According to DFT-r2SCAN, hexagonal Ba3SbBO3 (space group P63/mmc, #194) has a conventional cell volume (Z = 2) of 397.0 Å³ and a volume per atom of 24.81 Å³.
At the DFT-PBE level, trigonal ZrMoN2 (space group P-3m1, #164) shows a cell volume (4 atoms) of 44.68 Å³ and a volume per atom of 11.17 Å³.
According to r2SCAN+rVV10, triclinic B2O2S (space group P-1, #2) has a volume of the conventional unit cell (Z = 4) of 280.0 Å³.
According to DFT-PBE, cubic Au3As (space group Pm-3m, #221) has a unit cell volume of 74.89 Å³, a number of atoms in the cell of 4 and a volume per atom of 18.72 Å³.
At the SCAN+rVV10 level, tetragonal YMnCuP2 (space group I-4m2, #119) (remark: not the ground state; doubtful: it relaxed to a cell whose proportions differ from the given one's by over 8%) shows a volume of the conventional unit cell of 155.8 Å³ and a number of atoms in the cell of 10.
According to DFT-r2SCAN, HfWSi (space group Pnma) has a unit cell volume (12 atoms) of 197.1 Å³.
At the DFT-PBE level, monoclinic CuInSi2O6 (space group C2/c, #15) shows a unit-cell volume (Z = 4) of 594.8 Å³ and a volume per atom of 14.87 Å³.
According to PET-OMAD-S (machine-learned potential), trigonal Mg2Pb2SSe3 (space group P3m1, #156) has a unit cell volume of 247.4 Å³, a number of formula units Z of 1 and a volume per atom of 30.93 Å³.
According to DFT-PBEsol, tetragonal Cr3HfCN3 (space group P4/mmm, #123) has a unit cell volume of 77.02 Å³ and a number of atoms in the cell of 8.
According to PET-OMat-S (machine-learned potential), tetragonal Ni5Ag (space group P4/mmm, #123) has a unit-cell volume (Z = 1) of 71.50 Å³.
According to DFT-r2SCAN, RaFe4S7 (space group P1) has a cell volume of 271.6 Å³ and a number of atoms in the cell of 12.
According to AM05, tetragonal V3Sn (space group P4/mmm, #123) has a conventional cell volume of 59.33 Å³ and a number of atoms in the cell of 4.
At the DFT-PBEsol level, orthorhombic Ga3AlSbAs3 (space group Pmm2, #25) shows a conventional cell volume of 193.3 Å³, a number of formula units Z of 1 and a volume per atom of 24.17 Å³.
According to r2SCAN+SOC, TaPd2 (space group Immm) has a unit cell volume (6 atoms) of 93.22 Å³.
According to vdW-DF-cx, trigonal ScHf3C2S2 (space group P3m1, #156) has a conventional cell volume of 118.2 Å³, a number of formula units Z of 1 and a volume per atom of 14.77 Å³.
According to rVV10+SOC, tetragonal YbPtPb2 (space group P4/mmm, #123) has a unit cell volume (Z = 1) of 98.36 Å³ and a volume per atom of 24.59 Å³.
At the DFT-r2SCAN level, monoclinic Ti4TaRu (space group C2/m, #12) shows a volume of the unit cell (Z = 2) of 195.4 Å³ and a volume per atom of 16.28 Å³.
According to MACE-MPA-0+D3(BJ) (machine-learned potential), tetragonal CaPbTi2O6 (space group P4mm, #99) has a unit-cell volume of 121.8 Å³, a number of formula units Z of 1 and a volume per atom of 12.18 Å³.
At the r2SCAN+rVV10 level, KAg3TiS4 (space group P-43m) shows a cell volume of 229.2 Å³, a number of atoms in the cell of 9 and a volume per atom of 25.47 Å³.
According to r2SCAN+rVV10, monoclinic BiCrI6 (space group C2, #5) has a cell volume V of 625.9 Å³ and a number of atoms in the cell of 16.
According to DFT-HSE06, trigonal Rb6TeSe5 (space group P31m, #157) has a cell volume V of 496.7 Å³ and a number of formula units Z of 1.
At the DFT-r2SCAN level, tetragonal Hf2ZnGe2As2 (space group P-4m2, #115) shows a unit cell volume (Z = 1) of 130.6 Å³.
According to DFT-r2SCAN, orthorhombic PbBi2Nb2O9 (space group Cmc21, #36) has a volume of the unit cell (56 atoms) of 789.0 Å³ and a volume per atom of 14.09 Å³.
At the vdW-DF-cx level, tetragonal CdPbN2 (space group I-42d, #122) shows a unit-cell volume of 275.4 Å³, a number of formula units Z of 4 and a volume per atom of 17.21 Å³.